crystal, symmetry, system, functional, remark, result, measured
ordered Hf₀.₅Ti₀.₅Ge₂, Amm2, -, r²SCAN, -, resistivity times mean free path along worst axis 56.7 ×10⁻¹⁶ Ω m², -
cubic Si₃N₄, -, "silicon vacancy, site 16d at 0.5 0.5 0.5", HSE, -, transition level above valence band (0/-1) 1.48 eV; transition level below conduction band (0/-1) 3.27 eV; transition level above valence band (-1/-2) 1.88 eV; transition level below conduction band (-1/-2) 2.87 eV; transition level above valence band (-2/-3) 2.16 eV; transition level below conduction band (-2/-3) 2.59 eV, -
KBiP2S6, P21, holes, r2SCAN+SOC, -, Seebeck coefficient at 600 K (doping 1e+18 per cm³) 700 μV/K; Seebeck coefficient at 600 K (doping 1e+19 per cm³) 502 μV/K; Seebeck coefficient at 600 K (doping 1e+20 per cm³) 306 μV/K; Seebeck coefficient at 600 K (doping 1e+21 per cm³) 129 μV/K, -
AgCuAl, P3̄m1, -, r2SCAN+SOC, -, density of states within about 0.2 eV of the Fermi level 0.213 states/eV per atom, -
Co₂RuInC, P4/mmm, -, r²SCAN, -, mean interband ε2 from 800 to 2500 nm 25, -
Co₂FeAl, Fm3̄m, dilute limit of Ti doping, r²SCAN, it replaces Fe, heat of solution at saturation 0.22 eV; change of volume 3.8 Å³ per solute atom; solute moment -0.5 μB, -
melt-quenched amorphous Ta₁₆.₉Ba₆.₂Ti₅.₅Zr₃.₉O₆₇.₄, -, -, r2SCAN+rVV10, a learned potential made the glass, Cahill-Pohl minimum thermal conductivity at 300 K 0.77 W/(m K); Cahill-Pohl minimum thermal conductivity at high temperature 0.83 W/(m K); longitudinal speed of sound 4.29 km/s; transverse speed of sound 2.24 km/s, -
YNi3Co4O12, Im-3, -, r2SCAN+U, -, energy above hull 68 meV/atom; density 6.40 g/cm³, -
HfZr₂Ni₄Bi₂Sb₂, I4̄2m, at 300 K, r²SCAN, -, median free path (heat carriers) 82 nm; median speed (heat carriers) 2.4 km/s; median lifetime (heat carriers) 26 ps, -
Cu₂HfIn, Fm3̄m, -, r²SCAN, -, shear modulus 57 GPa; Young's modulus 150 GPa, -
Na2Ba2UO2S4, P-1, "neutral Na vacancy, Na-rich", r²SCAN, -, unrelaxed formation energy 3.90 eV; change of net moment 0.9 μB, -
RhSb (0 0 1), Pnma, -, r²SCAN, -, work function 4.69 eV, -
Ag₂BiSbS₄, Imma, "sulfur vacancy, site 8h at 0 0.0 0.75, in the growth that favours it most", r2SCAN with HSE06 band edges, "further charges may be stable; By its imaginary polar vibration the perfect crystal would distort at 0 K, and these numbers are for the undistorted form", formation energy with Fermi level in mid gap 0.69 eV, -
Ba5Hf4S13, I4/mmm, -, r2SCAN+rVV10, -, "electrons per atom (filled shells, Ba 5p) 6.0; band centre from the valence band top (filled shells, Ba 5p) -12.64 eV; electrons per atom (filled shells, Hf 5d) 2.8; electrons per atom (filled shells, S 3p) 5.0; band centre from the valence band top (filled shells, S 3p) -2.30 eV", -
gamma-InSe, R3m, -, rev-vdW-DF2, -, density 5.39 g/cm³; energy above competing phases -19 meV/atom, density = 5.53 g/cm³ (rhombohedral)
Tl₄Al₃Si₃O₁₂F, P4̄3n, -, r²SCAN, -, density 5.00 g/cm³; energy above competing phases 18 meV/atom; cohesive energy 5.58 eV/atom, -
C₇H₄N₃OTl, P2₁/c, -, r2SCAN+SOC, -, r2SCAN gap with the coupling 1.96 eV, -
LiReO₄, C2/m, -, r²SCAN, -, formation energy -1.99 eV per atom, LiReO4 (phase not stated): formation enthalpy = -1060.4 kJ/mol (298.15 K)
SrMgP₃O₂N₅, P2₁/c, manganese substituting for magnesium, r2SCAN with HSE06 band edges, -, unpaired electrons (charge +2) 3; unpaired electrons (charge +1) 4; unpaired electrons (charge 0) 5; unpaired electrons (charge -1) 4; unpaired electrons (charge -3) 4, -
BiGaO₃ (0 0 1), P2₁/c, 3.8 Å film, HSE, -, calculated band gap 4.68 eV, -
Zn2AsBr, I-42d, (110) surface, r2SCAN+rVV10, -, surface energy 0.48 J/m², -
Cs₂Y₂NpS₆, C2/m, -, r2SCAN+rVV10, -, mean Bader basin volume (Cs) 37.3 Å³; mean Bader basin volume (Y) 14.6 Å³; mean Bader basin volume (Np) 19.1 Å³; mean Bader basin volume (S) 33.5 Å³, -
UO₂(SeO₃), P2₁/m, "(1 0 1) facet, 2 O termination above 2 O and O, from the bulk band edges", HSE, -, surface electron affinity 4.45 eV, -
YNiAl₄Ge₂, R3̄m, -, r²SCAN, -, resistivity at 300 K 15.0 μΩ cm, -
Sc₆NiPt₅, Cmmm, -, r²SCAN, -, elastic constant (C44) 52.8 GPa; elastic constant (C55) 54.8 GPa; elastic constant (C66) 34.0 GPa, -
BiOF (001) (P4/nmm) on CaHCl (001) (P4/nmm), -, -, r2SCAN+rVV10 with HSE06 band edges, -, valence offset (film less substrate) -1.41 eV, -
V₃WMo₃, P2₁/m, -, r²SCAN, -, volume 14.6 Å³ per atom, -
Sc₂HfGa, P4/mmm, -, HSEsol, -, elastic Debye temperature 346.7 K, -
C₅H₇CdCl₂NO₂, P2₁2₁2₁, -, r2SCAN+rVV10, -, "electrons per atom (filled shells, N 2p) 2.6; band centre from the valence band top (filled shells, N 2p) -6.79 eV; electrons per atom (filled shells, H 1s) 0.6; band centre from the valence band top (filled shells, H 1s) -5.97 eV; electrons per atom (filled shells, Cd 4d) 10; band centre from the valence band top (filled shells, Cd 4d) -6.25 eV", -
HfFeP, Pnma, "(101) surface, ending in HfP over Hf", r²SCAN, -, work function 3.57 eV, -
C₂H₈Br₂CdN₄S₂, Pnma, -, r2SCAN+rVV10, -, energy above hull 68 meV/atom; cohesive energy 3.75 eV/atom; density 2.81 g/cm³, -
LaMg₂CrN₄, Pmn2₁, -, HSE, -, sizes of the largest moments within atomic spheres (Cr) 0.87 μB, -